DFT (r2SCAN) predicts that Na3Ca2SbS6 (space group C2/m) has a formation enthalpy of -1.43 eV per atom.
r²SCAN+rVV10 predicts that Tl2PtBrCl3 (space group Amm2) has a splitting of the top two valence bands of 0.42 eV.
DFT (r2SCAN) gives ScAg2Zn (space group F-43m) a reflectivity at 450 nm of 38 %, a reflectivity at 550 nm of 47 %, a reflectivity at 633 nm of 54 % and a reflectivity at 650 nm of 58 %.
r²SCAN + spin-orbit coupling predicts that electron transport in monoclinic Bi3AsSe3 (space group No. 11) (remark: The undoped crystal's own electrons and holes change the coefficient by 10 μV/K or more up to 10¹⁹ per cm³ at 300 K, up to 10¹⁹ at 600 K and up to 10²⁰ at 900 K, and the second set's often at heavier doping and lower temperature too. Those values hang on the gap, and on giving electrons and holes the same relaxation time. r2SCAN usually makes a gap too narrow. HSE06 gives these bands a gap of 0.04 eV) has a maximum S²σ/τ at 300 K of 9.8 ×10¹⁰ W/(m K² s), a maximum S²σ/τ at 600 K of 30 ×10¹⁰ W/(m K² s) and a maximum S²σ/τ at 900 K of 54 ×10¹⁰ W/(m K² s).
DFT (r2SCAN) gives La2Pt4Al3Sn (space group P-4m2) a Fermi-level DOS including spin-orbit effects of 0.55 per eV per atom.
r²SCAN+rVV10 with HSE06 band edges gives a substitutional promethium impurity at the platinum site (Pm_{Pt}) in monoclinic PtTeSe4 (space group No. 12) (in the growth that favours it most) a defect formation energy E^f for a mid-gap Fermi level of 0.63 eV.
DFT (r2SCAN) gives the (001) surface of Ca3YV4O12 (space group Pm) (ending in 2 O over Ca, O, 2 V, O, Ca, 2 O and 2 O and, on the other side, ending in 2 O over Ca, O, 2 V and O) a γ_avg of 1.27 J/m2 and a mean tensile surface stress averaged over in-plane directions of 0.3 N/m.
r²SCAN+rVV10 and PBEsol+U predicts that trigonal Ga2Mn2S5 (space group No. 164) has a static εr of 11.9.